Formula  Space group  Theory  Slope of ω(P) for the highest-energy phonon [cm-1/GPa]  Gruneisen parameter of the highest phonon mode  γ_min for phonon modes with ω ≥ 50 cm-1  Elastic bulk modulus [GPa]
tetragonal CaMn4Al8  I4/mmm, tetragonal  r²SCAN  6.4  1.41  0.94  81
LaAg2Si2  I4/mmm  r²SCAN  6.7  1.55  1.55  97
monoclinic Gd3BiO3  C2/m, monoclinic  r²SCAN  6.1  1.15  0.31  96
hexagonal Zn4InGaO7  P63/mmc, hexagonal  r²SCAN  5.7  1.46  -1.8  164
TeSO4  Ima2  r²SCAN  7.0  0.21  -0.02  29
hexagonal PdBi  P63/mmc, hexagonal  r²SCAN  4.4  2.55  2.3  100
hexagonal Ba3Ga2Al3  P63/mmc, hexagonal  r²SCAN  14.1  1.98  0.84  39
half-Heusler ZrNiBi  -  r²SCAN  3.5  2.15  2.0  114
orthorhombic La3BiO7  Cmcm, orthorhombic  r²SCAN  6.5  1.35  0.0  135
tetragonal Ga4SnSb2Se  I-42m, tetragonal  r²SCAN+rVV10  4.4  1.00  -1.6  53
cubic Co3Al3Si4  Im-3m, cubic  r²SCAN  4.6  1.76  0.4  160
monoclinic Y5ScN6  C2/m, monoclinic  r²SCAN  3.8  1.14  0.98  174
hexagonal IrAl3  P63/mmc, hexagonal  r²SCAN  4.0  1.57  0.0  165
tetragonal Pd5TlAs  P4/mmm, tetragonal  r²SCAN  3.7  2.50  2.09  152
wurtz-stannite Cu2MnSiS4  -  r²SCAN  6.5  1.03  -1.8  81
orthorhombic Sn7GeO16  Immm, orthorhombic  r²SCAN  6.1  1.59  -6.0  206